DFT results

## CsCaYBr6 (space group P-31c)
r²SCAN+rVV10 shifted to the HSE06 gap results
long-wavelength refractive index: 1.69
optical permittivity ε_opt: 2.86
n at 589 nm: 1.72
birefringence Δn at long wavelengths: 0.003
589 nm birefringence: 0.003
νd: 33

## ScNb3(PO4)6 (space group R3)
r²SCAN shifted to the HSE06 gap results
long-wavelength refractive index: 1.78
optical permittivity ε_opt: 3.15
n at 589 nm: 1.82
birefringence Δn at long wavelengths: 0.014
589 nm birefringence: 0.017
νd: 24

## K3Np2TiS6 (space group C2/m)
r²SCAN shifted to the HSE06 gap results
long-wavelength refractive index: 2.61
optical permittivity ε_opt: 6.82
n at 589 nm: 1.63
birefringence Δn at long wavelengths: 0.914
589 nm birefringence: 1.270
threshold energy for direct absorption of 1 per micrometer: 1.38 eV

## KNaOsF6 (space group P312)
r²SCAN shifted to the HSE06 gap results
long-wavelength refractive index: 1.45
optical permittivity ε_opt: 2.11
n at 589 nm: 1.47
birefringence Δn at long wavelengths: 0.019
589 nm birefringence: 0.028
threshold energy for direct absorption of 1 per micrometer: 2.35 eV

## MgNi2O4 (space group I4_1/amd)
r²SCAN+U shifted to the HSE06 gap results
long-wavelength refractive index: 2.39
optical permittivity ε_opt: 5.71
n at 589 nm: 2.81
birefringence Δn at long wavelengths: 0.292
589 nm birefringence: 0.051
threshold energy for direct absorption of 1 per micrometer: 2.20 eV

## Ba4Pu3MoO12 (space group Im-3m)
r²SCAN shifted to the HSE06 gap results
long-wavelength refractive index: 2.38
optical permittivity ε_opt: 5.64
n at 589 nm: 1.91
threshold energy for direct absorption of 1 per micrometer: 1.67 eV
computed E_onset − Eg: 0.22 eV
threshold energy for direct absorption of 10 per micrometer: 1.90 eV

## CoCN2 (space group P6_3/mmc)
r²SCAN shifted to the HSE06 gap results
long-wavelength refractive index: 2.33
optical permittivity ε_opt: 5.43
n at 589 nm: 2.45
birefringence Δn at long wavelengths: 0.927
589 nm birefringence: 1.018
νd: 13

## NaGeNbO5 (space group P2_1/c)
r²SCAN shifted to the HSE06 gap results
long-wavelength refractive index: 1.91
optical permittivity ε_opt: 3.64
n at 589 nm: 1.95
birefringence Δn at long wavelengths: 0.078
589 nm birefringence: 0.085
νd: 31

## RbNa2NbO4 (space group I-42m)
r²SCAN shifted to the HSE06 gap results
long-wavelength refractive index: 1.71
optical permittivity ε_opt: 2.92
n at 589 nm: 1.73
birefringence Δn at long wavelengths: 0.006
589 nm birefringence: 0.006
νd: 40

## Ag5CdCl12 (space group P-1)
r²SCAN+rVV10 shifted to the HSE06 gap results
long-wavelength refractive index: 2.38
optical permittivity ε_opt: 5.69
n at 589 nm: 2.43
birefringence Δn at long wavelengths: 0.808
589 nm birefringence: 0.696
threshold energy for direct absorption of 1 per micrometer: 1.44 eV

## Cs2NaRuF6 (space group Fm-3m)
r²SCAN shifted to the HSE06 gap results
long-wavelength refractive index: 1.58
optical permittivity ε_opt: 2.48
n at 589 nm: 1.59
threshold energy for direct absorption of 1 per micrometer: 4.11 eV
computed E_onset − Eg: 1.39 eV
threshold energy for direct absorption of 10 per micrometer: 7.08 eV

## Sr3EuRhO6 (space group R-3c)
r²SCAN shifted to the HSE06 gap results
long-wavelength refractive index: 2.12
optical permittivity ε_opt: 4.47
n at 589 nm: 2.27
birefringence Δn at long wavelengths: 0.311
589 nm birefringence: 0.520
threshold energy for direct absorption of 1 per micrometer: 2.38 eV